DFT results

Calculations on AgPt (P4/mmm) with DFT (LDA) (remark: doubtful: the cell and its end members may not have kept one structure) yield a ΔH_mix from the Fm3̄m end members Pt and Ag of 62.62 meV atom⁻¹.